First-principles data

C₁₆H₁₄N₂O₁₀ (space group P-1) was studied in r²SCAN+rVV10, where its cell volume V (42 atoms) equals 393.1 Å³ and its volume per atom equals 9.360 Å³.
Mg₅Pt₆Tl (space group P4/nmm) was studied in r2SCAN, where its cell volume V (24 atoms) equals 402.0 Å³.
Mo₂AlB₂ (space group P4/mbm) was studied in r2SCAN, where its unit cell volume (Z = 2) equals 108.2 Å³ and its volume per atom equals 10.82 Å³.
Cd₂Hg₂SSe₃ (space group R3m) was studied in PBEsol, where its unit-cell volume (hexagonal axes) equals 664.9 Å³, its number of formula units Z equals 3 and its volume per atom equals 27.70 Å³.
Zr₂Cu₃Al (space group Fmmm) was studied in PBEsol, where its unit cell volume (Z = 8) equals 734.9 Å³ and its volume per atom equals 15.31 Å³.
NpIn₃ (space group Pm-3m) was studied in r2SCAN, where its conventional cell volume (4 atoms) equals 99.76 Å³ and its volume per atom equals 24.94 Å³.
Within rev-vdW-DF2, Cs₂CuCl₄ (space group Pnma) is found to have a unit cell volume of 896.0 Å³ and a number of formula units Z of 4.
Au2GeSe3 (space group Cmc21) was studied in SevenNet-l3i5+D3(BJ) (machine-learned potential), where its volume of the conventional unit cell (Z = 4) equals 578.6 Å³.
Ti₂NbTa₃N₆ (space group R3) was studied in r²SCAN+SOC, where its cell volume (hexagonal axes) equals 376.9 Å³, its number of atoms in the cell equals 36 and its volume per atom equals 10.47 Å³.
Within r2SCAN, HfTaNb₂ (space group P4/mmm) is found to have a unit cell volume (Z = 1) of 76.24 Å³.
HfTiVTa₂C₅ (space group Pm) was studied in MACE-MPA-0 (machine-learned potential), where its conventional cell volume (Z = 2) equals 216.9 Å³.
Within r2SCAN, CaZrWO₆ (space group P-31c) is found to have a volume of the unit cell of 242.1 Å³ and a number of formula units Z of 2.